Simulation summary

Ga2AlN3 (I-4m2) / PET-OMAD-S (machine-learned potential) / unit cell volume 133.0 Å³ / number of formula units Z 2 / volume per atom 11.08 Å³
tetragonal Bi<sub>2</sub>SnTe<sub>4</sub> (#119) / DFT-PBEsol / unit cell volume (Z = 2) 476.2 Å³
Sr2HgN (Cmcm) / DFT-r2SCAN / unit cell volume 404.2 Å³ / number of formula units Z 4 / volume per atom 25.26 Å³
trigonal Nb<sub>4</sub>S<sub>5</sub>Se<sub>3</sub> (#156) / PBE+D3(BJ) / unit cell volume 235.5 Å³ / number of atoms in the cell 12
rhombohedral SnSi<sub>3</sub>C<sub>4</sub> (#160) / GFN1-xTB (tight binding) / unit cell volume (hexagonal axes) 307.5 Å³ / number of formula units Z 3 / volume per atom 12.81 Å³
Ba2Sr2P2O (I4/mmm) / DFT-HSE06 / unit cell volume (Z = 2) 396.8 Å³ / volume per atom 28.34 Å³
CaPb4Se5 (I4/mmm) / r2SCAN+rVV10 / unit cell volume (20 atoms) 568.8 Å³
monoclinic Al<sub>3</sub>GdCaO<sub>7</sub> (#4) / DFT-r2SCAN / unit cell volume 301.4 Å³ / number of formula units Z 2 / volume per atom 12.56 Å³
hexagonal La<sub>10</sub>Si<sub>8</sub>O<sub>3</sub> (#191) / r2SCAN+rVV10 / unit cell volume 483.8 Å³ / number of atoms in the cell 21
cubic RhRuTiGe (#216) / vdW-DF2 / unit cell volume 246.6 Å³ / number of atoms in the cell 16 / volume per atom 15.41 Å³
tetragonal Al<sub>4</sub>InRhSc (#123) / DFT-r2SCAN / unit cell volume 124.3 Å³ / number of formula units Z 1
trigonal IrLi<sub>2</sub>I<sub>6</sub> (#162) / r2SCAN+D3(BJ) / unit cell volume 280.7 Å³ / number of formula units Z 1
rutile (titanium dioxide) / DFT-PBEsol / unit cell volume (Z = 2) 62.16 Å³ / volume per atom 10.36 Å³
rock salt sodium fluoride / DFT-PBE / unit cell volume 103.7 Å³ / number of formula units Z 4
TaAu2 (I4/mmm) / r2SCAN+rVV10 / unit cell volume (6 atoms) 103.1 Å³ / volume per atom 17.19 Å³
hexagonal Cd<sub>3</sub>SeTe<sub>2</sub> (#187) / DFT-PBEsol / unit cell volume 155.1 Å³ / number of formula units Z 1
Ba2ZrTiO6 (P4/mmm) / DFT-PBE / unit cell volume 141.4 Å³ / number of atoms in the cell 10
Y3GaAl3N7 (Cm) / PET-MAD-S 1.6 (machine-learned potential) / unit cell volume (Z = 2) 378.2 Å³ / volume per atom 13.51 Å³
cubic NbZr<sub>3</sub>N<sub>4</sub> (#221) / DFT-PBEsol / unit cell volume 91.72 Å³ / number of formula units Z 1
V2PdNi3 (P4/mmm) / DFT-HSE06 / unit cell volume (Z = 1) 71.65 Å³ / volume per atom 11.94 Å³
orthorhombic GaLiSeS (#24) / DFT-HSE06 / unit cell volume 346.1 Å³ / number of formula units Z 4
Ag3AuSe2 (R-3m) / DFT (LDA) (remark: doubtful: it relaxed to a cell whose proportions differ from the given one's by over 8%) / unit cell volume (hexagonal axes) 495.7 Å³ / number of atoms in the cell 18
tetragonal Ga<sub>2</sub>ZnAuLa (#119) / DFT-r2SCAN / unit cell volume (Z = 2) 201.6 Å³
monoclinic BiSrO<sub>3</sub> (#14) / DFT-r2SCAN / unit cell volume (Z = 4) 311.2 Å³
K4V2O7 (C2/m) / DFT-r2SCAN / unit cell volume 451.1 Å³ / number of atoms in the cell 26 / volume per atom 17.35 Å³
monoclinic GaSc<sub>4</sub>N<sub>5</sub> (#12) / DFT-PBE / unit cell volume 224.6 Å³ / number of atoms in the cell 20 / volume per atom 11.23 Å³
tetragonal Zn<sub>2</sub>SeS (#115) / DFT-r2SCAN / unit cell volume 84.40 Å³ / number of atoms in the cell 4
tetragonal Nb<sub>3</sub>GeO<sub>8</sub> (#123) / DFT-r2SCAN / unit cell volume 125.0 Å³ / number of atoms in the cell 12
rhombohedral Bi<sub>2</sub>MnTe<sub>4</sub> (#166) / DFT (LDA) / unit cell volume (hexagonal axes) 631.5 Å³ / number of formula units Z 3
tetragonal PdPtMn<sub>2</sub> (#123) / DFT-PBEsol (remark: not the ground state) / unit cell volume (Z = 1) 57.58 Å³
Sn2Ge3C (Cm) / DFT-r2SCAN / unit cell volume 266.0 Å³ / number of atoms in the cell 12 / volume per atom 22.17 Å³
Ra2VWO6 (Fm-3m) / r2SCAN+U / unit cell volume 559.6 Å³ / number of formula units Z 4 / volume per atom 13.99 Å³